Calculated properties

According to HSE06 + spin-orbit coupling, rhombohedral Sb2Te3 (R-3m) has a conductivity-to-relaxation-time ratio (undoped, a direction, 600 K) of 1.4 ×10¹⁸ per Ω m s, a conductivity-to-relaxation-time ratio (undoped, a direction, 900 K) of 4.1 ×10¹⁸ per Ω m s, a σ<sub>c</sub>/τ (undoped, 600 K) of 0.27 ×10¹⁸ per Ω m s and a σ<sub>c</sub>/τ (undoped, 900 K) of 1.1 ×10¹⁸ per Ω m s.

According to HSE06 + spin-orbit coupling, Nb<sub>2</sub>Ru<sub>3</sub>Ge<sub>2</sub> (R3m) has a σ/τ at zero doping and T = 600 K of 0.011 ×10¹⁸ per Ω m s and a σ/τ at zero doping and T = 900 K of 0.19 ×10¹⁸ per Ω m s.